[DD-r2SCANH+SOC] TlCaCsF4 (I4mm, #107): theoretical band gap = 7.4 eV
[DFT (r2SCAN)] Ac2SH4 (R-3m, #166): elastic constant C13 = 29.96 GPa, elastic constant C33 = 121.0 GPa, elastic constant C44 = 30.40 GPa, Poisson's ratio (Hill average) = 0.245, longitudinal speed of sound in a polycrystal = 4.202 km/s, transverse speed of sound in a polycrystal = 2.443 km/s